DFT results

crystal & space group & system & method & result \\
\hline
V(BF4)2 & C2/m & - & r²SCAN+U+rVV10 & root-mean-square displacement of vanadium atoms along a at 298 K 0.123 Å; rms displacement u_rms of V along [010] at T = 298 K 0.164 Å; V c-axis RMS displacement at 298 K 0.101 Å; root-mean-square displacement of boron atoms along a at 298 K 0.120 Å; rms displacement u_rms of B along [010] at T = 298 K 0.152 Å; B c-axis RMS displacement at 298 K 0.117 Å \\
KBePO4 (potassium beryllium phosphate) & Pna21 & H interstitial (H_i) & r²SCAN with HSE06 band edges & ZPL energy for hole capture by the -1 charge state 3.78 eV; FWHM at 300 K of the luminescence from hole capture by a centre of charge -1 0.96 eV \\
RbLaCuSe3 & Cmcm & - & r²SCAN+rVV10 & magnetic moment per atom 0.00 μ_B/atom \\
MnNi3(0001) surface & P63/mmc & 4.0 Å film & r2SCAN & mean NN distance 2.423 Å; vertical distance between the film's topmost and bottommost nuclei 2.321 Å; closest atom–atom distance 2.386 Å \\